First-principles data

Compound & Theory & Hole barrier from the film into the substrate [eV] & Electron barrier from the substrate into the film [eV] \\
\hline
strontium zirconate (110) (Pm-3m)/silver sulfate (011) (Fddd) heterostructure & r²SCAN+rVV10 with HSE06 band edges & 0.39 & 2.08 \\